Simulation summary

compound  symmetry  theory  result
Bi5Mg7  C2/m  r²SCAN+rVV10  E_above_hull 85 meV atom⁻¹; atomization energy per atom 2.34 eV/atom; Fermi-level density of states 0.13 per eV per atom; band value of the electronic specific heat coefficient 3.7 mJ/(mol K²); density 5.97 g/cm³; formation energy per atom including spin-orbit coupling -0.200 eV/atom
Ag3Zn4  Immm  DFT-r2SCAN  E_above_hull 29 meV atom⁻¹; atomization energy per atom 2.09 eV/atom; Fermi-level density of states 0.22 per eV per atom; band value of the electronic specific heat coefficient 3.64 mJ/(mol K²); density 9.07 g/cm³
HgPt  P4/mmm  DFT-r2SCAN  E_above_hull 84 meV atom⁻¹; atomization energy per atom 3.08 eV/atom; Fermi-level density of states 0.24 per eV per atom; band value of the electronic specific heat coefficient 1.14 mJ/(mol K²); density 18.67 g/cm³; formation energy per atom including spin-orbit coupling -0.014 eV/atom
O6RuScY  P-31c  DFT-r2SCAN  E_above_hull 84 meV atom⁻¹; atomization energy per atom 6.02 eV/atom; Fermi-level density of states 0.38 per eV per atom; band value of the electronic specific heat coefficient 8.10 mJ/(mol K²); density 4.85 g/cm³
Cs2O12Te3U  R-3m  DFT-r2SCAN  E_above_hull 9 meV atom⁻¹; atomization energy per atom 4.44 eV/atom; Fermi-level density of states 0.09 per eV per atom; band value of the electronic specific heat coefficient 3.8 mJ/(mol K²); density 6.02 g/cm³; formation energy per atom including spin-orbit coupling -1.785 eV/atom
AsAu2Bi  R-3m  DFT-r2SCAN  E_above_hull 105 meV atom⁻¹; atomization energy per atom 2.92 eV/atom; Fermi-level density of states 0.41 per eV per atom; band value of the electronic specific heat coefficient 3.88 mJ/(mol K²); density 12.65 g/cm³; formation energy per atom including spin-orbit coupling 0.098 eV/atom
In2PtY5  Pbam  DFT-r2SCAN  E_above_hull 38 meV atom⁻¹; atomization energy per atom 4.59 eV/atom; Fermi-level density of states 0.75 per eV per atom; band value of the electronic specific heat coefficient 14.16 mJ/(mol K²); density 6.54 g/cm³; formation energy per atom including spin-orbit coupling -0.706 eV/atom
Sc2MgCu  P4/mmm  DFT-r2SCAN  E_above_hull 7 meV atom⁻¹; atomization energy per atom 3.57 eV/atom; Fermi-level density of states 0.60 per eV per atom; band value of the electronic specific heat coefficient 5.68 mJ/(mol K²); density 3.63 g/cm³
La4Co3  R-3m  DFT-r2SCAN  E_above_hull 145 meV atom⁻¹; atomization energy per atom 4.19 eV/atom; Fermi-level density of states 0.35 per eV per atom; band value of the electronic specific heat coefficient 5.81 mJ/(mol K²); density 6.93 g/cm³
NbPd2  Immm  DFT-r2SCAN  E_above_hull 0.0 meV atom⁻¹; atomization energy per atom 5.31 eV/atom; Fermi-level density of states 0.58 per eV per atom; band value of the electronic specific heat coefficient 4.11 mJ/(mol K²); density 10.87 g/cm³
Al8Mn4Pr  I4/mmm  DFT-r2SCAN  E_above_hull 14 meV atom⁻¹; Fermi-level density of states 0.33 per eV per atom; band value of the electronic specific heat coefficient 10.0 mJ/(mol K²); density 4.61 g/cm³; total magnetic moment without the 4f contribution 0.00 μB per formula unit
AuCa3Si3  C2/m  DFT-r2SCAN  E_above_hull 6 meV atom⁻¹; atomization energy per atom 4.05 eV/atom; Fermi-level density of states 0.22 per eV per atom; band value of the electronic specific heat coefficient 3.57 mJ/(mol K²); density 4.22 g/cm³; formation energy per atom including spin-orbit coupling -0.681 eV/atom